First-principles data

- SrMg2Ag4 (I4/mmm): r2SCAN bare plasma frequency ωpl 5.20 eV, √⟨v_F²⟩ 7.48 ×10⁵ m/s, product of resistivity and mean free path 15.4 ×10⁻¹⁶ Ω m², minimum plasma frequency 5.16 eV, maximum plasma frequency 5.26 eV, ρ0λ along the best axis 15.1 ×10⁻¹⁶ Ω m²
- Ba8In2Ge (C2/m): r2SCAN bare plasma frequency ωpl 1.09 eV, √⟨v_F²⟩ 2.49 ×10⁵ m/s, product of resistivity and mean free path 112 ×10⁻¹⁶ Ω m², minimum plasma frequency 0.98 eV, maximum plasma frequency 1.25 eV, ρ0λ along the best axis 92.7 ×10⁻¹⁶ Ω m²
- YRh2Si (P63/mmc): r2SCAN bare plasma frequency ωpl 3.11 eV, √⟨v_F²⟩ 4.61 ×10⁵ m/s, product of resistivity and mean free path 25.9 ×10⁻¹⁶ Ω m², minimum plasma frequency 1.74 eV, maximum plasma frequency 4.80 eV, ρ0λ along the best axis 12.2 ×10⁻¹⁶ Ω m²
- Pd6PtZn (Fm-3m): r2SCAN bare plasma frequency ωpl 6.25 eV, √⟨v_F²⟩ 4.14 ×10⁵ m/s, product of resistivity and mean free path 6.19 ×10⁻¹⁶ Ω m²
- Y3Co4Ge4 (Immm): r2SCAN bare plasma frequency ωpl 1.52 eV, √⟨v_F²⟩ 2.43 ×10⁵ m/s, product of resistivity and mean free path 55.6 ×10⁻¹⁶ Ω m², minimum plasma frequency 1.30 eV, maximum plasma frequency 1.71 eV, ρ0λ along the best axis 43.6 ×10⁻¹⁶ Ω m²
- IrGa2 (Pnma): r2SCAN bare plasma frequency ωpl 4.64 eV, √⟨v_F²⟩ 8.04 ×10⁵ m/s, product of resistivity and mean free path 19.2 ×10⁻¹⁶ Ω m², minimum plasma frequency 3.15 eV, maximum plasma frequency 6.62 eV, ρ0λ along the best axis 9.72 ×10⁻¹⁶ Ω m²
- CuRuO4 (I41/a): r2SCAN+U+rVV10 bare plasma frequency ωpl 2.55 eV, √⟨v_F²⟩ 2.92 ×10⁵ m/s, product of resistivity and mean free path 23.3 ×10⁻¹⁶ Ω m², minimum plasma frequency 1.76 eV, maximum plasma frequency 2.87 eV, ρ0λ along the best axis 19.4 ×10⁻¹⁶ Ω m²
- ScZrCo10 (Pmmm): r2SCAN bare plasma frequency ωpl 3.87 eV, √⟨v_F²⟩ 2.98 ×10⁵ m/s, product of resistivity and mean free path 12.7 ×10⁻¹⁶ Ω m², minimum plasma frequency 3.48 eV, maximum plasma frequency 4.46 eV, ρ0λ along the best axis 11.3 ×10⁻¹⁶ Ω m²